Sb3Sr5 (space group P6_3/mcm) | r²SCAN+rVV10 | mean Bader charge (Sr) 1.31 e | mean Bader charge (Sb) -2.08 e
H6PtSr2 (space group Cmce) | r²SCAN | mean Bader charge (Sr) 1.52 e | mean Bader charge (Pt) -0.37 e | mean Bader charge (H) -0.45 e
Fe3MnNb2 (space group R-3m) | r²SCAN | mean Bader charge (Nb) 0.78 e | mean Bader charge (Mn) -0.18 e | mean Bader charge (Fe) -0.46 e
AgMg3Rh (space group Cmcm) | r²SCAN | mean Bader charge (Mg) 1.48 e | mean Bader charge (Rh) -2.70 e | mean Bader charge (Ag) -1.74 e
CuInSn4 (space group C2/c) | r²SCAN | mean Bader charge (Cu) -0.28 e | mean Bader charge (In) 0.14 e | mean Bader charge (Sn) 0.04 e
AsGaLa2 (space group Cmcm) | r²SCAN+rVV10 | mean Bader charge (La) 1.51 e | mean Bader charge (Ga) -1.25 e | mean Bader charge (As) -1.77 e
V4Pt5Au (space group P4/mmm) | r²SCAN | mean Bader charge (V) 1.16 e | mean Bader charge (Pt) -0.92 e | mean Bader charge (Au) -0.06 e
BaGaBi3 (space group Pmn21) | r²SCAN+rVV10 | mean Bader charge (Ba) 1.27 e | mean Bader charge (Ga) -0.06 e | mean Bader charge (Bi) -0.40 e
C12H16ClN (space group P2_1) | r²SCAN+rVV10 | mean Bader charge (N) -1.10 e | mean Bader charge (Cl) -0.76 e
As5Ba8S (space group I-4) | r²SCAN+rVV10 | mean Bader charge (Ba) 1.28 e | mean Bader charge (As) -1.76 e | mean Bader charge (S) -1.49 e
YTaSi (space group I4/mmm) | r²SCAN | mean Bader charge (Y) 1.52 e | mean Bader charge (Ta) 0.38 e | mean Bader charge (Si) -1.90 e
Al3Nb12W (space group Pmmm) | r²SCAN | mean Bader charge (Nb) 0.18 e | mean Bader charge (W) -1.26 e | mean Bader charge (Al) -0.31 e
Ba4Mn2O7 (space group Cmce) | r²SCAN+U | mean Bader charge (Ba) 1.52 e | mean Bader charge (Mn) 1.68 e | mean Bader charge (O) -1.35 e
Ru3Si2V2 (space group R3m) | r²SCAN | mean Bader charge (V) 1.22 e | mean Bader charge (Ru) -0.97 e | mean Bader charge (Si) 0.24 e
CmFeC2 (space group Amm2) | r²SCAN | mean Bader charge (Cm) 1.61 e | mean Bader charge (Fe) 0.46 e | mean Bader charge (C) -1.04 e
Co12P7Pr2 (space group P-6) | r²SCAN | mean Bader charge (Pr) 1.53 e | mean Bader charge (Co) 0.15 e | mean Bader charge (P) -0.70 e
BiI3Sr3 (space group Pm-3m) | r²SCAN+rVV10 | mean Bader charge (Sr) 1.48 e | mean Bader charge (Bi) -1.95 e | mean Bader charge (I) -0.83 e
AgGaV (space group P4/nmm) | r²SCAN | mean Bader charge (V) 0.44 e | mean Bader charge (Ag) -0.20 e | mean Bader charge (Ga) -0.24 e
N3ReSr (space group C2/c) | r²SCAN | mean Bader charge (Sr) 1.60 e | mean Bader charge (Re) 2.30 e | mean Bader charge (N) -1.30 e
LiCr2(PO4)3 (space group Cc) | r²SCAN+U | mean Bader charge (Li) 0.93 e | mean Bader charge (Cr) 2.21 e | mean Bader charge (P) 3.91 e | mean Bader charge (O) -1.42 e
Au2Cu5Ge (space group I4/mmm) | r²SCAN | mean Bader charge (Cu) 0.17 e | mean Bader charge (Au) -0.39 e | mean Bader charge (Ge) -0.05 e
Fr2Ge2O7Pb2 (space group P-3m1) | r²SCAN | mean Bader charge (Fr) 0.88 e | mean Bader charge (Pb) 1.26 e | mean Bader charge (Ge) 2.45 e | mean Bader charge (O) -1.31 e
Ge2MnRhY (space group I-4m2) | r²SCAN | mean Bader charge (Y) 1.71 e | mean Bader charge (Mn) 0.61 e | mean Bader charge (Rh) -0.88 e | mean Bader charge (Ge) -0.72 e
BaCu2GeS4 (space group P3_121) | r²SCAN | mean Bader charge (Ba) 1.50 e | mean Bader charge (Cu) 0.51 e | mean Bader charge (Ge) 1.37 e | mean Bader charge (S) -0.97 e